First-principles data

At the DFT (r2SCAN) level, orthorhombic Y5Si2As2 (Cmce) shows an incompressibility of 77 GPa. According to DFT (LDA), FeB2 (P6/mmm) has an electronic DOS in a window of about ±0.2 eV centered on the Fermi energy of 0.710 states/eV per atom, an average electron speed at the Fermi level of 3.180 10⁵ m/s, a spin polarization near the Fermi level of -33.62 % and a highest spin moment of any atom of 0.472 μ_B. At the DFT (r2SCAN) level, CaCdCu4O6 (Pmm2) shows a formation energy per atom of -1.22 eV per atom. At the DFT (r2SCAN) level, tetragonal Mg4Au5Al (P4/mmm) shows an Au 5d contribution to N(EF) in states per eV per Au atom of 0.049 and an Al 3p contribution to N(EF) in states per eV per Al atom of 0.27. At the DFT (r2SCAN) level, Ti5Ir3 (P4/mmm) shows a formation energy per atom of -0.81 eV per atom. According to r2SCAN+rVV10, rhombohedral K2TlInBr6 (R3) has an electron effective mass in the ab plane of 0.63 mₑ and an electron effective mass me* along the c direction of 0.70 mₑ. According to r2SCAN with spin–orbit coupling, n-type carriers in orthorhombic LiMo2O5(AsO4) (Pmmn) has a maximum power factor per unit relaxation time (PF/τ) at room temperature of 12 ×10¹⁰ W/(m K² s), a maximum power factor per unit relaxation time (PF/τ) at 600 K of 24 ×10¹⁰ W/(m K² s) and a maximum power factor per unit relaxation time (PF/τ) at 900 K of 32 ×10¹⁰ W/(m K² s). At the DFT (r2SCAN) level, La2Fe3Co (R-3m) shows a worst-axis resistivity scaling figure of merit ρ0 × λ of 14.0 ×10⁻¹⁶ Ω m² and a current spin polarisation P of -8 %. According to DFT (r2SCAN), triclinic Tl4Mo5O17 (P-1) has a calculated bandgap of 2.56 eV. At the B3LYP level, CdCl2-type NiCl2 (R-3m) (remark: it relaxed far from the starting structure) shows a low-frequency dielectric constant of 4.2. At the DFT (r2SCAN) level, orthorhombic Fe2Pd3Pt (Cmmm) shows a shear modulus of 69.9 GPa, an elastic modulus of 187 GPa, a Poisson's ratio of 0.34, a theoretical density of 12.2 g/cc, a bulk modulus under hydrostatic loading of 193 GPa and an elastic anisotropy index Aᵁ of 0.70. According to DFT (r2SCAN), hexagonal Hf2V3Ge (P6_3/mmc) has a Ge 4p electron count per atom (filled states) of 3.3 and a centroid of the occupied Ge 4p PDOS (EF = 0) of -3.29 eV.